compound  space group  theory  wire-grid polarizer extinction ratio at 193 nm [dB]  wire-grid transmittance T at λ = 193 nm [%]
monoclinic CrLiSi2O6  C2/c, no. 15  Meep, on r2SCAN+U with the gap of HSE06  4.8  73
orthorhombic InCaCsS3  Pnma, no. 62  Meep, on r2SCAN with the gap of HSE06  38.2  26
CdZnTeBr2  Imm2  Meep, on r2SCAN with the gap of HSE06  38.6  26
rhombohedral Sc2GeTe4  R-3m, no. 166  Meep, on r2SCAN with the gap of HSE06  7.5  22
trigonal Cd2Te3I2Br2  P-3m1, no. 164  Meep, on r2SCAN+D4 with the gap of HSE06  30.2  28